First-principles data

Within PET-OMat-S (machine-learned potential), V2WMo2 (R-3m) is found to have a shear modulus (Hill average) of 74.04 GPa, a Young's modulus (Hill average) of 200.9 GPa, an elastic constant C11 of 326.4 GPa, an elastic constant C12 of 178.2 GPa, an elastic constant C13 of 195.4 GPa and an elastic constant C33 of 312.0 GPa. Within PET-OMAD-S (machine-learned potential), Ag1 Cu1 Ga2 Se4 (Aem2, orthorhombic) is found to have a shear modulus (Hill average) of 21.08 GPa, a Young's modulus (Hill average) of 56.61 GPa, a highest zone-centre vibration of the computed cell of 261.9 cm⁻¹, an energy relative to the I-4 order of 32.49 meV/atom, a Poisson's ratio (Hill average) of 0.343 and a longitudinal speed of sound in a polycrystal of 3.950 km/s. Nb1 Ta2 W2 (C2/m, monoclinic) was studied in PET-MAD-S 1.6 (machine-learned potential), where its shear modulus (Hill average) equals 62.42 GPa, its Young's modulus (Hill average) equals 166.2 GPa, its Poisson's ratio (Hill average) equals 0.331, its longitudinal speed of sound in a polycrystal equals 3.939 km/s, its transverse speed of sound in a polycrystal equals 1.979 km/s and its elastic Debye temperature equals 256.3 K. Ag1 Ca1 S3 Y1 (P2<sub>1</sub>/m, monoclinic) was studied in MACE-MPA-0 (machine-learned potential) (remark: doubtful: the cell is unstable against strain in DFT), where its shear modulus (Hill average) equals 24.35 GPa, its Young's modulus (Hill average) equals 63.48 GPa, its Poisson's ratio (Hill average) equals 0.303, its longitudinal speed of sound in a polycrystal equals 4.603 km/s, its transverse speed of sound in a polycrystal equals 2.446 km/s and its elastic Debye temperature equals 287.6 K. Within PET-OMAD-S (machine-learned potential), Ga2 Mg6 N1 (Fm-3m, cubic) is found to have a shear modulus (Hill average) of 31.50 GPa, a Young's modulus (Hill average) of 79.26 GPa, an elastic constant C11 of 85.68 GPa, an elastic constant C12 of 39.06 GPa, an elastic constant C44 of 38.54 GPa and a Poisson's ratio (Hill average) of 0.258. Within PET-OMat-S (machine-learned potential), Sc1 Sr1 Te3 (C2/m, monoclinic) is found to have a shear modulus (Hill average) of 14.31 GPa, a Young's modulus (Hill average) of 36.70 GPa, a highest zone-centre vibration of the computed cell of 197.2 cm⁻¹, a Poisson's ratio (Hill average) of 0.283, a longitudinal speed of sound in a polycrystal of 3.219 km/s and a transverse speed of sound in a polycrystal of 1.772 km/s. Within PET-OMat-S (machine-learned potential), Cu1 Pt1 Sc1 (Cmcm, orthorhombic) is found to have a shear modulus (Hill average) of 47.62 GPa, a Young's modulus (Hill average) of 127.3 GPa, a Poisson's ratio (Hill average) of 0.337, a longitudinal speed of sound in a polycrystal of 4.381 km/s, a transverse speed of sound in a polycrystal of 2.174 km/s and an elastic Debye temperature of 284.3 K. Ga2 S1 Se2 (Cm, monoclinic) was studied in GGA-PBEsol, where its shear modulus (Hill average) equals 14.62 GPa, its Young's modulus (Hill average) equals 35.90 GPa, its highest zone-centre vibration of the computed cell equals 362.7 cm⁻¹, its energy of mixing from Ga2S3 and Ga2Se3 in the Cm structure equals 6.754 meV/atom, its Poisson's ratio (Hill average) equals 0.227 and its longitudinal speed of sound in a polycrystal equals 3.112 km/s. Within MACE-MPA-0 (machine-learned potential), Mg2HfIn (P4/mmm) is found to have a shear modulus (Hill average) of 44.74 GPa, a Young's modulus (Hill average) of 110.1 GPa, an elastic constant C11 of 109.5 GPa, an elastic constant C12 of 62.64 GPa, an elastic constant C13 of 44.35 GPa and an elastic constant C33 of 96.52 GPa. Within PET-OMat-S (machine-learned potential), In3 Ni2 Zr1 (P6/mmm, hexagonal) is found to have a shear modulus (Hill average) of 47.41 GPa, a Young's modulus (Hill average) of 124.2 GPa, an elastic constant C11 of 149.6 GPa, an elastic constant C12 of 80.44 GPa, an elastic constant C13 of 83.77 GPa and an elastic constant C33 of 188.9 GPa. Al1 Ga1 Pt2 Zr2 (P-6m2, hexagonal) was studied in MACE-MPA-0 (machine-learned potential), where its shear modulus (Hill average) equals 48.69 GPa, its Young's modulus (Hill average) equals 130.4 GPa, its elastic constant C11 equals 254.7 GPa, its elastic constant C12 equals 140.4 GPa, its elastic constant C13 equals 94.10 GPa and its elastic constant C33 equals 137.7 GPa. Within MACE-MPA-0 (machine-learned potential), Cu1 Mo1 Ti1 (P4/nmm, tetragonal) is found to have a shear modulus (Hill average) of 66.27 GPa, a Young's modulus (Hill average) of 176.1 GPa, an elastic constant C11 of 283.1 GPa, an elastic constant C12 of 111.2 GPa, an elastic constant C13 of 108.6 GPa and an elastic constant C33 of 320.2 GPa. Within PET-OMat-S+D3(BJ) (machine-learned potential), Al1 Ga2 In2 Sb5 (I-4m2, tetragonal) is found to have a shear modulus (Hill average) of 22.36 GPa, a Young's modulus (Hill average) of 57.70 GPa, an elastic constant C11 of 80.12 GPa, an elastic constant C12 of 21.34 GPa, an elastic constant C13 of 36.68 GPa and an elastic constant C33 of 63.42 GPa. Within PET-OMat-S (machine-learned potential), Hf3ZrTi2Ni2 (I4mm) is found to have a shear modulus (Hill average) of 39.88 GPa, a Young's modulus (Hill average) of 107.5 GPa, a highest zone-centre vibration of the computed cell of 230.8 cm⁻¹, an energy of mixing from Hf2TiNi and Zr2TiNi in the P4/mmm structure of -0.738 meV/atom, a Poisson's ratio (Hill average) of 0.348 and a longitudinal speed of sound in a polycrystal of 4.188 km/s. Within GGA-PBEsol, As2 Ga5 N2 Sb1 (R3m, rhombohedral) is found to have a shear modulus (Hill average) of 29.67 GPa, a Young's modulus (Hill average) of 79.14 GPa, an elastic constant C11 of 109.8 GPa, an elastic constant C12 of 67.73 GPa, an elastic constant C13 of 49.00 GPa and an elastic constant C33 of 168.2 GPa. Within PET-OMAD-S (machine-learned potential), Pb2 Sr1 (P-3m1, trigonal) is found to have a shear modulus (Hill average) of 11.97 GPa, a Young's modulus (Hill average) of 31.78 GPa, an elastic constant C11 of 55.75 GPa, an elastic constant C12 of 31.38 GPa, an elastic constant C13 of 15.95 GPa and an elastic constant C33 of 44.14 GPa.